DFT results

crystal; space group; theory; cell volume V (Z = 2) [Å³]
Y₇Ru₂N₄; I4/mmm, tetragonal; r²SCAN+rVV10; 448.8